Computed values

1. AgGaTe2 (I-42d): AMSET without the carriers' screening of phonons (r²SCAN's bands fitted to HSE06's, with spin-orbit coupling) Seebeck coefficient with 10¹⁹ electrons per cm³ at 900 K by AMSET -167 μV/K, rate at which polar phonons scatter electrons in the pure crystal at 900 K 42.7 per ps, share of polar phonons in the pure crystal's scattering of electrons at 900 K 88 %, conductivity with 10¹⁹ electrons per cm³ at 900 K by AMSET 260 S/cm
2. γ′-V2O5 (Pnma), temperature: 900, bands: hse06, carriers: electrons, doping: 19: AMSET without the carriers' screening of phonons (r²SCAN's bands fitted to HSE06's, with spin-orbit coupling) Seebeck coefficient with 10¹⁹ electrons per cm³ at 900 K by AMSET -551 μV/K, peak power factor with electrons at 900 K by AMSET 3.9 μW/(cm K²), peak power factor with electrons at 900 K by AMSET along the best axis 10.0 μW/(cm K²), ratio of the best axis's peak power factor with electrons at 900 K by AMSET to the worst axis's at that doping 12.7, peak figure of merit with electrons at 900 K for an assumed lattice 0.31